Calculations on intermetallic AcScZn₂Al₂ (P3̄m1) with r2SCAN yield a dip position in the reflection spectrum of 740 nm and a R at the reflectance dip of 50 %. Calculations on intermetallic Zr₂Zn₁₆Ga (R3m) with r2SCAN yield a dip position in the reflection spectrum of 530 nm and a R at the reflectance dip of 55 %.